Calculated properties

Within DFT (PBE), AuScSTe (R3m) is found to have a unit cell volume (hexagonal axes) of 334.7 Å³ and a number of atoms in the cell of 12.

Within MACE-MPA-0 (machine-learned potential), PtFeB (Ima2) is found to have a unit cell volume of 131.7 Å³ and a number of formula units Z of 4.

Within PET-MAD-S 1.6 (machine-learned potential), Ta2Ti2CN3 (Pmm2) is found to have a unit cell volume of 81.99 Å³ and a number of atoms in the cell of 8.

Within revPBE+D3, CrSrO4 (P21/c) is found to have a unit cell volume (Z = 4) of 352.1 Å³.

AlSc3N4 (Cm) was studied in DFT (PBEsol) (remark: doubtful: it relaxed to a cell whose proportions differ from the given one's by over 8%), where its unit cell volume (16 atoms) equals 198.3 Å³.

PtCs2Cl2Br2 (Pmm2) was studied in r2SCAN meta-GGA, where its unit cell volume equals 278.9 Å³, its number of atoms in the cell equals 7 and its volume per atom equals 39.84 Å³.

Bi6In3Ca2Sr (C2/m) was studied in PET-MAD-S 1.6 (machine-learned potential), where its unit cell volume equals 726.1 Å³ and its number of atoms in the cell equals 24.

Zn2Ni3Y (P6/mmm) was studied in DFT-LDA, where its unit cell volume (6 atoms) equals 82.27 Å³ and its volume per atom equals 13.71 Å³.

Within r2SCAN meta-GGA, AuSr2N (Cmcm) is found to have a unit cell volume of 375.4 Å³ and a number of formula units Z of 4.

Within r2SCAN+U+rVV10, CoBe2Br6 (C2/c) is found to have a unit cell volume of 944.6 Å³ and a number of formula units Z of 4.

Zn5Fe (Cm) was studied in r2SCAN meta-GGA, where its unit cell volume equals 162.0 Å³ and its number of atoms in the cell equals 12.

Ca2BaP2 (P-3m1) was studied in r2SCAN meta-GGA, where its unit cell volume equals 154.5 Å³ and its number of atoms in the cell equals 5.

Within PBE+U, RuGdB4 (Pbam) is found to have a unit cell volume (Z = 4) of 248.6 Å³.

NbCoSi2 (Pbam) was studied in r2SCAN meta-GGA, where its unit cell volume equals 624.0 Å³ and its number of formula units Z equals 12.

Sn3Au2 (R-3c) was studied in PET-OMat-S (machine-learned potential), where its unit cell volume (hexagonal axes, 30 atoms) equals 776.9 Å³.

Within r2SCAN meta-GGA, InCa3Li (Cmcm) is found to have a unit cell volume of 634.0 Å³, a number of formula units Z of 4 and a volume per atom of 31.70 Å³.